Calculated properties

compound; space group; method; result
Sc4CS2; #65; r²SCAN+rVV10; "unit cell volume 255.5 Å³; number of formula units Z 2; volume per atom 18.25 Å³"
Hf3SnO8; #3; MACE-MPA-0 (machine-learned potential); "conventional cell volume 149.0 Å³; number of formula units Z 1; volume per atom 12.41 Å³"
Ho3Pd8Sb4; Fm-3m; DFT-r2SCAN; "conventional cell volume (Z = 8) 2279 Å³; volume per atom 18.99 Å³"
Mo3PtSeS3Te4; #160; DFT-r2SCAN; "volume of the unit cell (hexagonal axes) 829.7 Å³; number of formula units Z 3"
ZrSiO4; F-43m; MACE-MPA-0 (machine-learned potential); unit cell volume (Z = 4) 579.1 Å³
Ta5Al; #65; DFT-HSE06; cell volume (Z = 2) 212.4 Å³
ZrSn2Br8; #12; r²SCAN+rVV10; "unit cell volume 714.6 Å³; number of formula units Z 2"
karelianite (vanadium(III) oxide); -; PET-OMat-S (machine-learned potential); "cell volume V (hexagonal axes) 321.7 Å³; number of atoms in the cell 30; volume per atom 10.72 Å³"
MgScTi2N; P4/mmm; r²SCAN+SOC; unit cell volume (5 atoms) 78.58 Å³
LiCo2P2; #139; DFT-r2SCAN; volume of the conventional unit cell (Z = 2) 122.3 Å³
In4GaAlN6; #8; GFN1-xTB (tight binding); "cell volume V (Z = 2) 373.1 Å³; volume per atom 15.55 Å³"
Sc3InN4; R-3m; DFT-PBEsol; "unit-cell volume (hexagonal axes) 275.9 Å³; number of formula units Z 3"
NiAgCu6; Pmm2; EAM (force field); "volume of the conventional unit cell 101.3 Å³; number of atoms in the cell 8"
TaCo3; #166; MACE-MPA-0 (machine-learned potential); "volume of the conventional unit cell (hexagonal axes, Z = 9) 438.8 Å³; volume per atom 12.19 Å³"
L12 FePd3; #221; EAM (force field); conventional cell volume (Z = 1) 56.13 Å³
AgAuSn8; #21; BEEF-vdW; "volume of the conventional unit cell (20 atoms) 548.0 Å³; volume per atom 27.40 Å³"